compound & symmetry & functional & result \\
\hline
Ba$_2$Bi$_2$O$_5$ & P2$_1$/c, No. 14 & DFT (PBE) & unit-cell volume 355.2 Å³; number of formula units Z 2 \\
Cd4SSeTe2 & R3m & DFT (PBEsol) & cell volume V (hexagonal axes) 723.1 Å³; number of formula units Z 3 \\
AgGaSe$_2$ & P-4m2, No. 115 & r²SCAN+rVV10 & unit cell volume (4 atoms) 97.72 Å³; volume per atom 24.43 Å³ \\
PrNiSi2 & Cmcm & r2SCAN meta-GGA & unit-cell volume (Z = 4) 279.4 Å³ \\